When NpHfSe4 (neptunium hafnium selenide) [No. 74] is calculated with r²SCAN+rVV10, the volume is 28.9 Å³ per atom.

We ran r2SCAN on Sb substituting for Ge in La2Rh3Ge [P63/mmc] (1 in 6) and found that its substitution energy is -0.18 eV.

When NdS(100) on a LaCd(100) substrate, lattice match 2 is calculated with r²SCAN+rVV10, the work of separation is 1.61 J/m², the shortest distance across is 2.86 Å and the contact potential is -0.282 eV.

We ran r2SCAN on intermetallic TiNb2Ru3 [No. 164] and found that its energy of formation is -0.42 eV per atom.

We ran r²SCAN+rVV10 on Fr2RbEuCl6 (francium rubidium europium chloride) [No. 166] and found that its other spins edge below the valence band top is 0.35 eV and its other spins edge above the conduction band bottom is 3.97 eV.

When intermetallic VRh [No. 65] (+1.6% uniaxial strain along [001]) is calculated with HSE06, the lowest optical phonon at the zone centre (negative if imaginary) is 153.2 cm⁻¹.

We ran CHGNet 0.3.0+D3(BJ) (machine-learned potential) on LiSO3F [C2/m] (remark: without LO-TO splitting) and found that its top optical phonon is 1252 cm⁻¹.

We ran MS2 on intermetallic ScHfRh2 [No. 225] and found that its energy of formation is -0.92 eV per atom.

We ran r²SCAN with HSE06 band edges on chlorine substituting for oxygen (Cl_O) in TiSi2O6 [No. 15] (site 8f at 0.14 0.24 0.22) (remark: further charges may be stable) and found that its zero phonon line (hole capture at charge 0) is 3.52 eV, its relaxation energy (hole capture at charge 0) is 0.91 eV, its mean phonon energy (hole capture at charge 0) is 89 meV, its lower bound on the Huang Rhys factor (hole capture at charge 0) is 10.3, its classical barrier to nonradiative capture (hole capture at charge 0) is 1.86 eV and its emission peak if radiative (hole capture at charge 0) is 2.60 eV.

We ran r2SCAN on Ra2BaIrO6 (radium barium iridium oxide) [No. 87] and found that its energy to give off O2 is 4.22 eV per molecule.

When Hf5Zr3N4 [Cm] is calculated with PET-OMAD-S (machine-learned potential), the shear modulus (Hill average) is 83.23 GPa, the Young's modulus (Hill average) is 212.9 GPa, the highest zone-centre vibration of the computed cell is 523.4 cm⁻¹, the energy of mixing from Hf2N and Zr2N in the P-3m1 structure is -2.082 meV/atom, the Poisson's ratio (Hill average) is 0.279 and the longitudinal speed of sound in a polycrystal is 4.971 km/s.

We ran r2SCAN on Hf2S (hafnium sulfide) [No. 164] and found that its bulk modulus is 139 GPa.

We ran r2SCAN on intermetallic RhPdCu2 [No. 225] and found that its density is 10.73 g/cm³, its energy above competing phases is 132 meV/atom, its cohesive energy is 4.28 eV/atom and its states at Fermi level is 1.36 per eV per atom.

We ran Boltzmann equation in r²SCAN on BaBS3 [No. 1] and found that its share of the lattice thermal conductivity that is tunnelling between modes at 300 K by the Boltzmann equation in r2SCAN is 26.00 %, its ratio of the best direction's lattice thermal conductivity to the worst's at 300 K by the Boltzmann equation in r2SCAN is 1.65, its lattice thermal conductivity in its worst direction at 300 K by the Boltzmann equation in r2SCAN is 0.44 W/(m K), its mean width of the phonons, as a share of their frequency, at 300 K by the Boltzmann equation in r2SCAN is 5.00 % and its mean lattice thermal conductivity in r2SCAN at 300 K is 0.59 W/(m K).

We ran r2SCAN on BeAg2PbSe4 [I-4] and found that its volume is 25.3 Å³ per atom.

We ran r²SCAN+U+rVV10 on Cs2MnGeCl6 [No. 225] and found that its energy of formation is -1.74 eV per atom.

When a magnesium-site vacancy (V_Mg) in double perovskite Sr2MgWO6 [No. 87] (in the growth that favours it most) is calculated with r²SCAN with HSE06 band edges (remark: further charges may be stable), the formation energy with Fermi level in mid gap is 1.74 eV.

We ran HSE06 + SOC on Hg2CdTe2Se [No. 36] and found that its undoped conductivity over relaxation time (300 K) is 0.0076 ×10¹⁸ per Ω m s, its undoped conductivity over relaxation time (600 K) is 0.22 ×10¹⁸ per Ω m s and its undoped conductivity over relaxation time (900 K) is 0.77 ×10¹⁸ per Ω m s.

When triclinic SmBO3 is calculated with r2SCAN, the highest phonon frequency is 1462 cm-1, the highest longitudinal phonon frequency at gamma is 1462 cm-1, the mean phonon frequency is 499 cm-1, the Debye temperature of the mean phonon frequency is 957 K, the widest phonon gap is 213 cm-1 and the zero point energy is 92.7 meV/atom.

When La2Al3 [Cmce] is calculated with r2SCAN, the unscreened plasma energy of free electrons is 3.35 eV, the least unscreened plasma energy over polarisations is 2.05 eV, the lowest plasmon is 12.30 eV, the sunlight absorbed by an opaque piece is 40 %, the daylight through a 10 nm film is 19 % and the width of hyperbolic range is 0.00 eV.

We ran r2SCAN on NaAlSi (sodium aluminum silicide) [No. 194] and found that its energy of formation is -0.05 eV per atom.

We ran HSE06 on Cu3Sc7Ge4W12S42 [No. 1] and found that its calculated band gap is 1.67 eV.

We ran r2SCAN on Zr5Al3S (zirconium aluminum sulfide) [No. 193] and found that its field gradient Vzz (Al) is 1.60 ×10²¹ V/m², its field gradient's asymmetry (Al) is 0.25, its quadrupole coupling size (Al) is 5.68 MHz, its highest NQR line (Al) is 1.68 MHz, its field gradient Vzz (S) is -3.04 ×10²¹ V/m² and its field gradient's asymmetry (S) is 0.00.

We ran HSE06 with spin-orbit coupling on BiInO3 [Pna21] and found that its band gap with spin-orbit coupling in HSE06 is 3.83 eV, its spin splitting at the valence edge in HSE06 is 0.000 meV, its spin splitting at the conduction edge in HSE06 is 172 meV, its valley splitting of the valence edge in HSE06 is 0.000 meV and its excess of the least direct gap over the band gap with spin-orbit coupling in HSE06 is 0.11 eV.

We ran r2SCAN on Ni5SnAs2 [Immm] and found that its nearest neighbours (Ni–As) is 2.32 Å and its nearest neighbours (Ni–Sn) is 2.60 Å.

We ran r2SCAN on Ba3BiRuIrO9 [No. 9] and found that its field gradient Vzz (Bi) is 3.02 ×10²¹ V/m², its quadrupole coupling size (Bi) is 30.8 MHz, its highest NQR line (Bi) is 5.13 MHz and its field gradient Vzz (Ru) is 1.77 ×10²¹ V/m².

We ran r2SCAN on intermetallic Sr3Pt3Cu [No. 12] and found that its states at the Fermi level is 0.27 per eV per atom.

When the (001) surface plane of intermetallic Mn4Al3 [No. 139] (10.4 Å film) is calculated with r2SCAN, the surface energy is 1.31 J/m².

We ran HSE06 on a germanium-on-copper antisite (Ge_Cu) in SrCu2GeSe4 [No. 40] (remark: further charges may be stable) and found that its transition level above valence band (+1/0) is 1.65 eV and its transition level below conduction band (+1/0) is 0.05 eV.

We ran CHGNet 0.3.0+D3(BJ) (machine-learned potential) on C20H14F4O4 [No. 2] (at 2 GPa) and found that its lowest optical phonon at the zone centre (negative if imaginary) is 50.54 cm⁻¹.

We ran r²SCAN with HSE06 band edges on aluminum substituting for zinc (Al_Zn) in ZnWO4 (zinc tungsten oxide) [No. 13] (remark: further charges may be stable) and found that its emission width at 300 K (hole capture at charge 0) is 0.57 eV.

When NdTbBr5 (neodymium terbium bromide) [No. 11] is calculated with r²SCAN+rVV10 shifted to the HSE06 gap (remark: 4f levels left out), the calculated onset above band gap is 0.20 eV, the onset of direct absorption at 10 per μm is 1.75 eV, the direct absorption at 589 nm is 7.3 per μm and the efficiency of an ideal solar cell 0.5 μm thick by direct absorption is 23.5 %.